Calculated properties

Task: estimate the r2SCAN+U result for Mg2VO4 (space group I4_1/amd).
Answer: Mg RMS displacement per axis at 0 K 0.049 Å, V RMS displacement per axis at 0 K 0.038 Å and O RMS displacement per axis at 0 K 0.053 Å

Q: What does r2SCAN+U give for CaFeTeO6 (space group P312) (remark: Force constants that were fitted to randomly displaced supercells do give a clearly imaginary mode, which these waves may have missed)?
A: The Ca RMS displacement per axis at 0 K is 0.049 Å, the Fe RMS displacement per axis at 0 K is 0.038 Å, the Te RMS displacement per axis at 0 K is 0.031 Å and the O RMS displacement per axis at 0 K is 0.056 Å.

Task: estimate the r2SCAN+rVV10 result for Ca2P2Se6 (space group R-3).
Answer: Ca RMS displacement per axis at 0 K 0.056 Å, P RMS displacement per axis at 0 K 0.047 Å and Se RMS displacement per axis at 0 K 0.048 Å

Q: What does DFT-r2SCAN give for NaErSe2 (space group R-3m)?
A: The Na RMS displacement per axis at 0 K is 0.073 Å, the Er RMS displacement per axis at 0 K is 0.035 Å and the Se RMS displacement per axis at 0 K is 0.042 Å.

Task: estimate the DFT-r2SCAN result for ZnMnAl4Se8 (space group C2).
Answer: Zn RMS displacement per axis at 0 K 0.049 Å, Mn RMS displacement per axis at 0 K 0.051 Å, Al RMS displacement per axis at 0 K 0.052 Å and Se RMS displacement per axis at 0 K 0.044 Å

Task: estimate the DFT-r2SCAN result for Ag2CdGeS4 (space group I-42m).
Answer: Ag RMS displacement per axis at 0 K 0.058 Å, Cd RMS displacement per axis at 0 K 0.048 Å, Ge RMS displacement per axis at 0 K 0.042 Å and S RMS displacement per axis at 0 K 0.055 Å